{"formula": "Ag3Fe2Br8", "sg": "C2/m, #12", "xc": "r2SCAN+U+rVV10", "energy above hull [meV/atom]": 58, "density [g/cm³]": 5.06}
{"formula": "CrPd9Ga2", "sg": "P4/mmm, #123", "xc": "DFT (r2SCAN)", "quadrupole coupling size (Ga) [MHz]": 0.184, "highest NQR line (Ga) [MHz]": 0.092}